r²SCAN+U run on K3CrO4 (potassium hypochromate) [C2] finished: volume of the conventional unit cell (Z = 2) = 300.6 Å³, volume per atom = 18.79 Å³
PBE run on monoclinic ZrO2 [P21/c] finished: volume of the conventional unit cell = 144.4 Å³, number of atoms in the cell = 12